AlGaNi2Co2Ti2 (space group P-4m2, no. 115) by PBEsol => cell volume (8 atoms) 96.79 Å³, volume per atom 12.10 Å³
Nb6Mo5Ru (space group Immm) by r2SCAN => unit-cell volume (24 atoms) 396.7 Å³
CdAg2SiS3Te (space group Pm, no. 6) by PET-OMat-S (machine-learned potential) => unit cell volume 401.2 Å³, number of formula units Z 2
ordered GaAs0.8Sb0.2 (space group I-4, no. 82) by PET-OMat-S+D3(BJ) (machine-learned potential) => unit cell volume (20 atoms) 480.6 Å³
BiPu4P3 (space group Pm-3m, no. 221) by PBEsol => volume of the unit cell 194.7 Å³, number of atoms in the cell 8
AlInLi2Te4 (space group I-4, no. 82) by PBE => unit-cell volume 513.4 Å³, number of formula units Z 2
CdRb2P2S6 (space group P21/c, no. 14) by r2SCAN+rVV10 => volume of the conventional unit cell (22 atoms) 572.4 Å³, volume per atom 26.02 Å³
SrCd2Sb2 (space group P-3m1) by HSEsol => unit-cell volume (5 atoms) 148.2 Å³